Calculated properties

Within AM05, rutile (titanium(IV) oxide) is found to have a unit cell volume of 62.26 Å³, a number of formula units Z of 2 and a volume per atom of 10.38 Å³.

cubic Ni₂Mo [Fd3̄m, cubic] was studied in PET-OMat-S (machine-learned potential), where its conventional cell volume (Z = 8) equals 292.0 Å³.

Within r2SCAN, La2Y2Rh3 [I213] is found to have a volume of the unit cell (Z = 4) of 680.4 Å³.

orthorhombic Nb₂Ti [Fmmm, orthorhombic] was studied in r2SCAN, where its conventional cell volume (12 atoms) equals 212.9 Å³.

Within PBEsol, CuAg6Sn2 [P-62m] is found to have a volume of the unit cell of 160.2 Å³ and a number of formula units Z of 1.

Within r2SCAN, orthorhombic MnTaB₂ [Pmc2₁, orthorhombic] is found to have a volume of the unit cell (Z = 2) of 80.40 Å³.

monoclinic Rh₇Er₃P₄ [C2/m, monoclinic] was studied in r2SCAN, where its unit-cell volume (28 atoms) equals 432.0 Å³.

Within HSE06, triclinic Y₂K₂Si₂SeS₇ [P1, triclinic] is found to have a unit-cell volume of 356.4 Å³ and a number of formula units Z of 1.

Within r2SCAN, tetragonal InB₄PSb₄ [I4̄, tetragonal] is found to have a cell volume V (Z = 2) of 382.0 Å³ and a volume per atom of 19.10 Å³.

AgCuZnSiTe4 [I-4] was studied in AM05, where its conventional cell volume (16 atoms) equals 455.1 Å³.

rhombohedral NbTaLi₂O₆ [R3, rhombohedral] was studied in PET-OMat-S+D3(BJ) (machine-learned potential), where its volume of the unit cell (hexagonal axes) equals 318.8 Å³, its number of atoms in the cell equals 30 and its volume per atom equals 10.63 Å³.

Within r2SCAN+rVV10, monoclinic Ga₂Cr₂SeS₅ [Cm, monoclinic] is found to have a cell volume (20 atoms) of 395.9 Å³.

hexagonal BeSe (beryllium selenide) [P6₃mc, hexagonal] was studied in r2SCAN+rVV10, where its unit-cell volume (Z = 4) equals 136.5 Å³.

magnesium metagermanate ilmenite was studied in rigid-ion Morse (force field), where its cell volume V (hexagonal axes, Z = 6) equals 297.8 Å³.

Within r2SCAN, CaAgZnAl2 [Imm2] is found to have a unit cell volume (Z = 2) of 201.3 Å³.

orthorhombic Zn₄MgS₄Te [Imm2, orthorhombic] was studied in PET-OMat-S (machine-learned potential), where its volume of the conventional unit cell (20 atoms) equals 450.8 Å³.

Au2PtSnO4 [P-3m1] was studied in PBE, where its unit cell volume (Z = 1) equals 124.0 Å³ and its volume per atom equals 15.50 Å³.

Within PBEsol, antifluorite dirubidium selenide is found to have a unit-cell volume of 502.1 Å³ and a number of atoms in the cell of 12.

tetragonal Ga₂Ca₂Sr [P4/mbm, tetragonal] was studied in MACE-MPA-0 (machine-learned potential) (remark: doubtful: it relaxed to a cell whose proportions differ from the given one's by over 8%), where its unit-cell volume equals 300.4 Å³, its number of atoms in the cell equals 10 and its volume per atom equals 30.04 Å³.

Within r2SCAN, Zr5Cu2Zn [I4/mmm] is found to have a cell volume V of 301.3 Å³, a number of formula units Z of 2 and a volume per atom of 18.83 Å³.

tetragonal W₂ZnCaO₈ [I4̄, tetragonal] was studied in HSE06, where its unit cell volume (Z = 2) equals 290.5 Å³ and its volume per atom equals 12.10 Å³.

Within PBE, La2FeTl10 [I4/mmm] is found to have a unit cell volume of 834.9 Å³ and a number of atoms in the cell of 26.

Within LDA, CsNbS2 [P-6m2] is found to have a unit cell volume (4 atoms) of 84.39 Å³.

monoclinic In₇TlTe₄ [Cm, monoclinic] was studied in PBEsol, where its unit cell volume (24 atoms) equals 738.7 Å³.

cubic Cu₂Co [Fm3̄m, cubic] was studied in RPBE, where its volume of the conventional unit cell (12 atoms) equals 176.1 Å³.

orthorhombic Ir₂ScGdH₄ [Amm2, orthorhombic] was studied in r2SCAN, where its unit cell volume equals 184.3 Å³ and its number of atoms in the cell equals 16.

ilmenite cadmium metastannate [R3̄, rhombohedral] was studied in MACE-MPA-0+D3(BJ) (machine-learned potential), where its unit cell volume (hexagonal axes) equals 397.0 Å³, its number of formula units Z equals 6 and its volume per atom equals 13.23 Å³.

Within r2SCAN+D3(BJ), Ir4Se3SF4 [R3m] is found to have a cell volume V (hexagonal axes) of 606.0 Å³ and a number of formula units Z of 3.

tetragonal VCuRbS₄ [I4̄, tetragonal] was studied in r2SCAN, where its unit cell volume equals 349.9 Å³ and its number of atoms in the cell equals 14.

tetragonal RuMn₃Y₂Ge₄ [P4̄m2, tetragonal] was studied in r2SCAN, where its conventional cell volume (10 atoms) equals 177.2 Å³.

orthorhombic LaSF (lanthanum sulfofluoride) [Pnma, orthorhombic] was studied in PBEsol, where its cell volume V (12 atoms) equals 263.1 Å³ and its volume per atom equals 21.92 Å³.

Within r2SCAN+rVV10, CsRbNpS3 [C2/c] is found to have a unit cell volume (24 atoms) of 850.1 Å³ and a volume per atom of 35.42 Å³.